| formula | symmetry | theory | result |
|---|---|---|---|
| Sr2AgMg | P4/mmm | SG4 | conventional cell volume (4 atoms) 128.2 Å³; volume per atom 32.06 Å³ |
| SrLa3Ag4 | P4/mmm | DFT-r2SCAN | conventional cell volume 224.7 Å³; number of formula units Z 1 |
| NbAlCa₂O₆ | Fm3̄m | vdW-DF2 | conventional cell volume (40 atoms) 477.6 Å³; volume per atom 11.94 Å³ |
| AlMn₄Cu₇YbGe₃Se₁₆ | P1 | DFT-HSE06 | conventional cell volume 753.6 Å³; number of atoms in the cell 32 |
| TiMgF₆ | Fm3̄m | DFT-HSE06 | conventional cell volume (32 atoms) 455.7 Å³ |
| SnPdAg₂ | Pm | MACE-MPA-0 (machine-learned potential) | conventional cell volume 146.9 Å³; number of formula units Z 2; volume per atom 18.36 Å³ |
| Au₂KRb₃As₂ | Pm | r²SCAN+rVV10 | conventional cell volume 248.2 Å³; number of formula units Z 1 |
| AlCu | Pm3̄m | DFT-PBE | conventional cell volume 26.89 Å³; number of formula units Z 1 |
| B3 BeTe | - | r²SCAN+rVV10 | conventional cell volume 180.5 Å³; number of formula units Z 4 |
| Ce₂Na₄Cl₉ | P3̄c1 | r²SCAN+U | conventional cell volume 830.4 Å³; number of formula units Z 2 |
| AuPd₉Te₂ | P4/mmm | DFT-r2SCAN | conventional cell volume 195.5 Å³; number of formula units Z 1 |
| AlScCu₂Se₄ | I4̄2m | DFT-r2SCAN | conventional cell volume 365.9 Å³; number of formula units Z 2 |
| Al₂CuPt | P3m1 | PET-MAD-S 1.6 (machine-learned potential) | conventional cell volume 58.07 Å³; number of formula units Z 1 |
| CrBiS2 | R-3m | SevenNet-l3i5 (machine-learned potential) | conventional cell volume (hexagonal axes, 12 atoms) 261.1 Å³ |
| Zn₇MgGe₄ | P4̄3m | WC | conventional cell volume 215.9 Å³; number of atoms in the cell 12; volume per atom 18.00 Å³ |
| Ni3CuAl2 | P-6m2 | DFT (LDA) | conventional cell volume (6 atoms) 66.54 Å³; volume per atom 11.09 Å³ |
| InSe | Pnnm | DFT-HSE06 | conventional cell volume 225.2 Å³; number of atoms in the cell 8; volume per atom 28.15 Å³ |
| Al₅Ge | Cmmm | DFT-PBEsol | conventional cell volume 197.9 Å³; number of formula units Z 2; volume per atom 16.49 Å³ |
| AlFe₅VSi₃ | R3m | DFT-r2SCAN | conventional cell volume (hexagonal axes, Z = 3) 316.8 Å³ |
| Sn₃GaZr₅ | P6₃/mcm | DFT-r2SCAN | conventional cell volume (18 atoms) 385.9 Å³ |
| V₂Mg₂SrO₈ | R3m | PET-OMat-S (machine-learned potential) | conventional cell volume (hexagonal axes, 39 atoms) 507.2 Å³ |
| LuRbCs₂Cl₆ | Fm3̄m | r²SCAN0 | conventional cell volume (40 atoms) 1450 Å³ |
| MoCoPd2 | P4/mmm | MACE-MPA-0 (machine-learned potential) | conventional cell volume 56.28 Å³; number of formula units Z 1 |
| GaInN₂ | R3m | DFT-r2SCAN | conventional cell volume (hexagonal axes, 12 atoms) 162.1 Å³ |
| LiKSiF₆ | P312 | r²SCAN+rVV10 | conventional cell volume (Z = 1) 119.2 Å³ |
| NaSrP | P-62m | DFT-r2SCAN | conventional cell volume 228.2 Å³; number of formula units Z 3 |
| Ni₇Pt₂Co₂ | C2/m | EAM (force field) | conventional cell volume 251.1 Å³; number of atoms in the cell 22 |
| EuSi₂ | I4₁/amd | DFT-PBEsol | conventional cell volume 234.9 Å³; number of formula units Z 4 |
| TaTiScO₆ | P4₂nm | DFT-r2SCAN | conventional cell volume (Z = 2) 205.3 Å³ |
| Al₈Cu₂PtNiEu₄ | Cm | SevenNet-l3i5 (machine-learned potential) | conventional cell volume 649.5 Å³; number of formula units Z 2 |
| HfZrPb₂O₆ | Pmm2 | SevenNet-l3i5 (machine-learned potential) | conventional cell volume 148.6 Å³; number of atoms in the cell 10; volume per atom 14.86 Å³ |
| Cd₂P₂Se₆ | R3̄ | DFT-r2SCAN | conventional cell volume (hexagonal axes) 787.5 Å³; number of atoms in the cell 30 |